Computed values

- Y3In3ZrTe8 (space group R-3m): r2SCAN+rVV10 mean force-constant self-term for Y 99 N/m, mean force-constant self-term for In 28 N/m, mean force-constant self-term for Zr 104 N/m, mean force-constant self-term for Te 77 N/m
- orthorhombic silver indium sulfide: r²SCAN mean force-constant self-term for Ag 43 N/m, mean force-constant self-term for In 156 N/m, mean force-constant self-term for S 127 N/m
- KHC3O2 (space group P21/c, monoclinic): r²SCAN mean force-constant self-term for K 41 N/m, mean force-constant self-term for H 219 N/m, mean force-constant self-term for C 777 N/m, mean force-constant self-term for O 394 N/m
- BaGd2O4 (space group Fd-3m): r²SCAN mean force-constant self-term for Ba 121 N/m, mean force-constant self-term for Gd 210 N/m, mean force-constant self-term for O 127 N/m
- CuNbP2O8 (space group P21/m, monoclinic): r²SCAN mean force-constant self-term for Cu 124 N/m, mean force-constant self-term for Nb 528 N/m, mean force-constant self-term for P 945 N/m, mean force-constant self-term for O 341 N/m
- rhombohedral yttrium oxyfluoride (space group R-3m, rhombohedral): r²SCAN mean force-constant self-term for Y 236 N/m, mean force-constant self-term for O 185 N/m, mean force-constant self-term for F 99 N/m
- W2BaO6 (space group C2/m, monoclinic): r2SCAN+U mean force-constant self-term for Ba 77 N/m, mean force-constant self-term for W 560 N/m, mean force-constant self-term for O 228 N/m
- PtMnBaO6 (space group P312, trigonal): r²SCAN mean force-constant self-term for Ba 74 N/m, mean force-constant self-term for Mn 399 N/m, mean force-constant self-term for Pt 738 N/m, mean force-constant self-term for O 209 N/m
- Ba2NiFe10Sn2O22 (space group P-3m1): r2SCAN+U mean force-constant self-term for Ba 79 N/m, mean force-constant self-term for Ni 229 N/m, mean force-constant self-term for Fe 279 N/m, mean force-constant self-term for Sn 389 N/m, mean force-constant self-term for O 199 N/m
- Os2Ba6ON6 (space group R-3, rhombohedral): r²SCAN mean force-constant self-term for Ba 74 N/m, mean force-constant self-term for Os 404 N/m, mean force-constant self-term for O 62 N/m, mean force-constant self-term for N 159 N/m
- AlNaGe (space group P4/nmm, tetragonal): r²SCAN mean force-constant self-term for Na 28 N/m, mean force-constant self-term for Al 110 N/m, mean force-constant self-term for Ge 106 N/m
- ZrCrCuS4 (space group Cm, monoclinic): r²SCAN mean force-constant self-term for Cu 72 N/m, mean force-constant self-term for Cr 155 N/m, mean force-constant self-term for Zr 159 N/m, mean force-constant self-term for S 139 N/m
- Cu2LaO4 (space group C2/c, monoclinic): r²SCAN mean force-constant self-term for La 179 N/m, mean force-constant self-term for Cu 297 N/m, mean force-constant self-term for O 178 N/m
- TiSe5 (space group Cmcm): r2SCAN+rVV10 mean force-constant self-term for Ti 202 N/m, mean force-constant self-term for Se 113 N/m
- HgZn2Se3 (space group Cc): r2SCAN+rVV10 mean force-constant self-term for Hg 74 N/m, mean force-constant self-term for Zn 98 N/m, mean force-constant self-term for Se 133 N/m
- Mg11Ba6F34 (space group P-1, triclinic): r²SCAN mean force-constant self-term for Ba 101 N/m, mean force-constant self-term for Mg 210 N/m, mean force-constant self-term for F 106 N/m
- Zn(IO3)2 (zinc iodate) (space group P21, monoclinic): r²SCAN mean force-constant self-term for Zn 127 N/m, mean force-constant self-term for I 602 N/m, mean force-constant self-term for O 213 N/m
- Pt2PdSrO6 (space group Cmmm, orthorhombic): r²SCAN mean force-constant self-term for Sr 160 N/m, mean force-constant self-term for Pd 310 N/m, mean force-constant self-term for Pt 594 N/m, mean force-constant self-term for O 247 N/m
- MoGa2O6 (space group P42/mnm, tetragonal): r²SCAN mean force-constant self-term for Ga 241 N/m, mean force-constant self-term for Mo 513 N/m, mean force-constant self-term for O 229 N/m
- SnIrS (space group P21/c): r²SCAN mean force-constant self-term for Sn 205 N/m, mean force-constant self-term for Ir 241 N/m, mean force-constant self-term for S 153 N/m
- ScAsS3 (space group Pnma): r2SCAN+rVV10 mean force-constant self-term for Sc 156 N/m, mean force-constant self-term for As 136 N/m, mean force-constant self-term for S 120 N/m
- C2H3KS3 (space group P21/c, monoclinic): r2SCAN+rVV10 mean force-constant self-term for K 31 N/m, mean force-constant self-term for C 569 N/m, mean force-constant self-term for H 221 N/m, mean force-constant self-term for S 221 N/m
- CuAlHfS4 (space group Imma): r²SCAN mean force-constant self-term for Cu 64 N/m, mean force-constant self-term for Al 114 N/m, mean force-constant self-term for Hf 177 N/m, mean force-constant self-term for S 148 N/m
- Ag2TeO4 (space group C2/m): r²SCAN mean force-constant self-term for Ag 86 N/m, mean force-constant self-term for Te 599 N/m, mean force-constant self-term for O 191 N/m